Q: What does r2SCAN give for the Fe-Pd-Zn compound Fe₂Pd₆Zn [#69]?
A: The bulk modulus is 170 GPa.

Task: estimate the r2SCAN result for VNi3Se4 [P-42m] (+2% biaxial strain in the (001) plane, other dimensions held).
Answer: mean distance to the nearest neighbour 2.354 Å, shortest distance from Se to its first shell of neighbours 2.352 Å and longest distance from Se to its first shell of neighbours 2.363 Å

Task: estimate the r2SCAN+rVV10 result for americium diiodide [#14].
Answer: bulk over shear modulus 1.87, longitudinal sound speed 2.23 km/s, transverse sound speed 1.24 km/s, mean sound speed 1.38 km/s, Debye temperature 122 K and minimum lattice thermal conductivity 0.23 W/(m K)

Task: estimate the HSE06 result for a Lu interstitial (Luᵢ) in rubidium lutetium oxide (RbLuO₂) [#166].
Answer: transition level above valence band (+3/+1) 3.31 eV and transition level below conduction band (+3/+1) 1.71 eV

Q: What does r2SCAN give for GeLa₂Ni₄P₃ [#99]?
A: The field gradient Vzz (Ge) is 11.9 ×10²¹ V/m², the field gradient's asymmetry (Ge) is 0.00, the quadrupole coupling size (Ge) is 56.4 MHz and the highest NQR line (Ge) is 9.41 MHz.

Q: What does r2SCAN+U give for cobalt niobium oxide (Co₃NbO₈) [#1]?
A: The electron effective mass is 8.10 m_e.

Q: What does r2SCAN give for the Fe-Co compound FeCo₂ [#123]?
A: The formation energy is -0.14 eV/atom.

Q: What does r2SCAN give for potassium cadmium plutonium oxide (K₃CdPu₂O₉) [#164]?
A: The computed least direct gap is 0.74 eV and the computed band gap with spin-orbit coupling is 0.44 eV.

Task: estimate the r2SCAN result for Gd2Pd3PtSn2 [P3m1].
Answer: plasma frequency 4.83 eV, rms Fermi velocity 6.14 ×10⁵ m/s, resistivity times mean free path 13.8 ×10⁻¹⁶ Ω m², lowest plasma frequency 3.39 eV, highest plasma frequency 5.41 eV and resistivity times mean free path along best axis 11.5 ×10⁻¹⁶ Ω m²

Task: estimate the r2SCAN result for the Mn-Rh-Al compound MnRh₂Al₃ [#123].
Answer: shear modulus 99.7 GPa, Young's modulus 247 GPa, Poisson ratio 0.24, density 7.08 g/cm³, hydrostatic bulk modulus 154 GPa and universal anisotropy index 0.70

Task: estimate the r2SCAN result for Ba2PdSn2 [C2/m].
Answer: permittivity at 633 nm (ε1) 3.7 and permittivity at 633 nm (ε2) 16

Task: estimate the r2SCAN result for ordered Zr₀.₅Ti₀.₅IrSb [#6].
Answer: elastic constant (C46) -0.3 GPa

Q: What does r2SCAN+U give for cobalt tin fluoride (CoSnF₄) [#2]?
A: The electrons per atom (filled shells, Co 3d) is 7.1, the band centre from the valence band top (filled shells, Co 3d) is -2.48 eV, the electrons per atom (filled shells, Sn 5s) is 1.7, the band centre from the valence band top (filled shells, Sn 5s) is -3.51 eV, the electrons per atom (filled shells, Sn 5p) is 0.8 and the band centre from the valence band top (filled shells, Sn 5p) is -4.02 eV.

Q: What does r2SCAN with HSE06 band edges give for N on O's site in DyOF [R-3m] (remark: further charges may be stable; 4f levels left out)?
A: The transition level above valence band (+3/+2) is 1.41 eV, the transition level below conduction band (+3/+2) is 5.25 eV, the transition level above valence band (+2/0) is 2.02 eV, the transition level below conduction band (+2/0) is 4.64 eV, the transition level above valence band (0/-1) is 2.45 eV and the transition level below conduction band (0/-1) is 4.21 eV.

Q: What does r2SCAN+rVV10 give for Ama2 Sr₂SnS₄(010) covered by Fm3̄m silver(110) (remark: this method failed a lab check: work of separation)?
A: The work of separation is 0.719 J/m².

Task: estimate the r2SCAN+rVV10 result for sodium gallium hafnium chloride (NaGaHfCl₆) [#163].
Answer: field gradient Vzz (Na) 0.21 ×10²¹ V/m², field gradient's asymmetry (Na) 0.00, quadrupole coupling size (Na) 0.540 MHz, highest NQR line (Na) 0.270 MHz, field gradient Vzz (Ga) 0.20 ×10²¹ V/m² and field gradient's asymmetry (Ga) 0.00

Q: What does RPA@r2SCAN give for the Co-Cu-Al compound Co₂CuAl₄ [#166]?
A: The formation energy is -0.34 eV/atom.

Q: What does HISS give for W substituting for Mo (site 3 of 3) in a sheet of TaMo3ReS10 (1 in 6)?
A: The computed widest gap near the Fermi level is 1.243 eV and the computed gap between filled and empty levels is 1.243 eV.

Q: What does r2SCAN+rVV10 give for F₂O₂Zn [#13]?
A: The highest phonon frequency is 1615 cm-1, the mean phonon frequency is 294 cm-1, the Debye temperature of the mean phonon frequency is 564 K, the widest phonon gap is 1131 cm-1, the zero point energy is 54.7 meV/atom and the isochoric specific heat at 298 K is 0.778 J/(g K).

Task: estimate the PET-MAD-S 1.6 (machine-learned potential) result for the W-Ru compound WRu₃ [#65] (same cell size and shape as WMo₃).
Answer: lowest optical phonon at the zone centre (negative if imaginary) -186.5 cm⁻¹

Task: estimate the r2SCAN+rVV10 result for a (011̄2)-oriented ordered Hg₀.₈Zn₀.₂Te surface [#160] (half a layer of Hg termination above Te, Hg, Te, Hg, Te, Hg and Te and, on the other side, half a layer of Hg termination above Te and Zn).
Answer: mean surface energy 0.44 J/m² and mean tensile surface stress averaged over directions 0.2 N/m

Task: estimate the r2SCAN result for GdY3V4O16 [C222].
Answer: formation energy -3.28 eV/atom

Task: estimate the r2SCAN+rVV10 result for PbGe2Br6 [C2/m].
Answer: electron mass (along b) 0.29 m_e, electron mass (at 23° from [101]) 0.36 m_e and electron mass (at 17° from [10−1]) 2.4 m_e

Q: What does r2SCAN+rVV10 give for Bi₂SbTe₆Y [#6]?
A: The density is 6.70 g/cm³, the energy above competing phases is 17 meV/atom and the cohesive energy is 3.30 eV/atom.

Q: What does r2SCAN give for the Ir-Sn compound IrSn [#63]?
A: The computed band gap is 0.00 eV.

Task: estimate the HISS result for the neutral Ba vacancy (V_Ba) in Ba-Pd compound Ba₄Pd₃ [#220] (supercell of 28 atoms).
Answer: density of states within about 0.4 eV of the Fermi level 0.417 states/eV per atom

Task: estimate the r2SCAN result for ScRuP [Pnma] (spin-orbit: if heavy).
Answer: phonon-limited resistivity at 300 K along the best direction in r2SCAN, with any correction for spin-orbit coupling 50.02 μΩ cm, ratio of the highest to the lowest resistivity by direction in r2SCAN, with any correction for spin-orbit coupling 1.45, phonon-limited resistivity at 77 K by Ziman's formula in r2SCAN, with any correction for spin-orbit coupling 6.36 μΩ cm, rise of the phonon-limited resistivity with temperature at 300 K in r2SCAN, with any correction for spin-orbit coupling 0.396 % per K, Drude lifetime of the electrons at 300 K in r2SCAN, with any correction for spin-orbit coupling 14.9 fs and plasma energy in r2SCAN, with any correction for spin-orbit coupling 2.30 eV

Q: What does r2SCAN+rVV10 give for ordered Rb₀.₅K₀.₅SrBi [#99]?
A: The computed least direct gap is 1.14 eV and the computed band gap with spin-orbit coupling is 0.75 eV.

Q: What does r2SCAN+rVV10 with HSE06 band edges give for substitutional F on the Te site (F_Te) in Ag₂GeHgS₂Te₂ [#5] (in the growth regime where the defect forms most readily)?
A: The formation energy with Fermi level in mid gap is 0.74 eV.

Task: estimate the PBEsol result for lanthanum lutetium bismuth antimonide (La₃LuBiSb₃) [#38].
Answer: volume 32.3 Å³/atom

Task: estimate the r2SCAN+U result for strontium actinium molybdenum oxide (SrAcMo₂O₈) [#119].
Answer: formation energy -2.70 eV/atom

Task: estimate the r2SCAN+rVV10 result for sodium cerium plutonium telluride (Na₂CePuTe₄) [#10].
Answer: energy above hull 0.0 meV/atom, cohesive energy 4.01 eV/atom and density 5.92 g/cm³